Simulation summary

Within DFT (r2SCAN), TiS [P63/mmc] is found to have a cell volume of 59.33 Å³ and a number of atoms in the cell of 4.